r2SCAN+SOC run on Cs6O6U (space group R-3, #148) finished: spin splitting of the valence band = 0.00 meV, coefficient α of the SOC-induced valence-band spin splitting = 0.00 eV Å, conduction-band spin splitting Δc = 0.00 meV, coefficient α of the linear-in-k spin splitting in the conduction band = 0.00 eV Å